CaCu (P21/m) was studied in PET-MAD corrected by r2SCAN, by thermodynamic integration, where its latent heat of melting from a potential corrected by density functional theory equals 20.2 kJ/mol, its volume change on melting (DFT-corrected potential) equals 3.7 % and its temperature of fusion (T_fus) equals 841 K.
Within PET-MAD corrected by r2SCAN, by thermodynamic integration, hexagonal Zr5AlSb3 (No. 193) is found to have a latent heat of melting from a potential corrected by density functional theory of 244.8 kJ/mol, a volume change on melting (DFT-corrected potential) of 9.8 % and a temperature of fusion (T_fus) of 1884 K.